Computed values

At the r2SCAN with HSE06 band edges level, a F interstitial in indium fluoride (InF3) (space group R-3c, rhombohedral) shows a N_unpaired (q = 0) of 1 and a N_unpaired (q = -1) of 0.00.